Calculated properties

Compound	Space group	System	Theory	Result
Sc3NiAl3Sn2	P-62m	-	DFT (r2SCAN)	average Bader charge of Sc 1.47 e; average Bader charge of Ni -2.83 e; average Bader charge of Al 0.89 e; average Bader charge of Sn -2.13 e
K2NaTaTe4	I-42m	-	r²SCAN+rVV10	energy above the convex hull 16 meV/atom; atomisation energy per atom 3.54 eV atom⁻¹; density ρ 4.65 g/cm³; E_form (SOC) -0.873 eV atom⁻¹
PbTiO3	P2_1/c	-	r²SCAN+SOC	valence-band spin splitting 0.00 meV; linear-in-k valence-band spin-splitting parameter 0.00 eV Å; conduction-band spin splitting 0.00 meV; conduction band spin splitting parameter α_c 0.00 eV Å
BaPt4As6	C2/c	-	DFT (r2SCAN)	bulk modulus 124 GPa
ScTiFe4	F-43m	-	DFT (r2SCAN)	imaginary part of the dielectric constant due to interband transitions at 0.5 eV 27; imaginary part of the dielectric constant due to interband transitions at 0.75 eV 46; imaginary part of the dielectric constant due to interband transitions at 1 eV 52; imaginary part of the dielectric constant due to interband transitions at 1.25 eV 33; imaginary part of the dielectric constant due to interband transitions at 1.5 eV 35; imaginary part of the dielectric constant due to interband transitions at 2 eV 30
NaBeVS3	Cmcm	-	DFT (r2SCAN)	average volume per atom 17.6 Å³ per atom
YCo2Si	Cmcm	-	r²SCAN+DMFT at 600 K with a fixed double counting	magnetic-ion share of the DMFT DOS at the gap edge where that share is smaller (0 if gapless or if a wide band sets the gap) 0.00 %
CsRbHfF6	P-31c	-	DFT (r2SCAN)	calculated smallest same-k valence-to-conduction gap with SOC 7.49 eV
Ba3CrS5	P6_3/mcm	-	r²SCAN+rVV10	shear modulus 28.2 GPa; Young's modulus 71.0 GPa; Poisson's ratio 0.26; density ρ 4.72 g/cm³; bulk modulus under hydrostatic loading 49.2 GPa; elastic anisotropy (universal index) 0.06
BaMn2P2	I4/mmm	(103) surface, Mn-terminated, with P beneath	DFT (r2SCAN)	magnetic moment within the atomic spheres of the uppermost Mn atoms 3.92 μB
La2Zn4Ga3Sn	C222	Sr substituting for La, 1 of 6 replaced	DFT (r2SCAN)	D(E) averaged from about 0.4 eV below to about 0.4 eV above E_F 0.281 states/eV per atom
C14H14Cl2N4Zn	P21	Cl vacancy, site 2a at 0.08 0.18 0.37	r²SCAN+rVV10 with HSE06 band edges	ZPL for capture of a valence-band hole (initial charge state 0) 3.31 eV; Franck–Condon shift for hole capture at charge 0 1.37 eV; average vibrational quantum for hole capture by a center of charge 0 33 meV; HR factor S, lower limit (h⁺ capture, charge state 0) 41.8; classical activation barrier to radiationless hole capture at a centre of charge 0 0.68 eV; PL band maximum ħω_max for radiative capture of a VBM hole in charge state 0 1.94 eV